Task: estimate the DFT-r2SCAN result for LiSb(BO3)2 (Pc).
Answer: formation energy -2.15 eV/atom